DFT results

- Br1 Fe1 N3 O3 in P6_3mc, no. 186: r2SCAN+rVV10 conventional cell volume 272.1 Å³, number of formula units Z 2
- I3 Lu2 S2 Tl1 in Imm2, no. 44: PBE unit cell volume 656.0 Å³, number of atoms in the cell 16
- C1 F3 N1 O3 P2 in P1, no. 1: r2SCAN+D4 volume of the conventional unit cell 152.0 Å³, number of atoms in the cell 10
- Mo1 Ta5 in P-3m1, no. 164: EAM (force field) cell volume V (6 atoms) 105.2 Å³
- Al1 As3 Ga2 in C222_1, no. 20: PBEsol volume of the unit cell (Z = 4) 545.5 Å³, volume per atom 22.73 Å³
- C8 Hf1 Si3 W4 in P3m1, no. 156: PBEsol cell volume (Z = 1) 194.1 Å³
- Ba2 Sr1 Te3 in P-3m1, no. 164: rev-vdW-DF2 conventional cell volume (Z = 1) 247.0 Å³
- Ag1 Au3 Ba2 Bi4 Ca2 in Cm, no. 8: PBEsol unit cell volume (24 atoms) 680.3 Å³
- B2 Cr7 Y3 in P6_3/mmc, no. 194: PBE unit cell volume (24 atoms) 347.5 Å³
- Ba1 Br1 Cl1 H1 in Pm, no. 6: HISS+SOC unit cell volume (8 atoms) 215.1 Å³
- N4 Tb1 Ti1 V1 in Pnma, no. 62: r2SCAN cell volume V (Z = 4) 302.1 Å³, volume per atom 10.79 Å³
- CdHgS2 in P3m1: PBEsol unit cell volume 100.7 Å³, number of formula units Z 1
- Cd1 Hg5 S2 Te4 in P3m1, no. 156: SG4 cell volume (Z = 1) 376.0 Å³, volume per atom 31.33 Å³
- As1 Au1 Sr1 in P6_3/mmc, no. 194: r2SCAN+rVV10 unit cell volume 145.9 Å³, number of atoms in the cell 6
- Mg2 S3 Se1 Zn2 in Pm, no. 6: MACE-MPA-0 (machine-learned potential) cell volume 181.0 Å³, number of formula units Z 1, volume per atom 22.62 Å³
- Bi4 Cd1 O12 Zn1 in Pm, no. 6: PBE unit-cell volume 260.8 Å³, number of formula units Z 1, volume per atom 14.49 Å³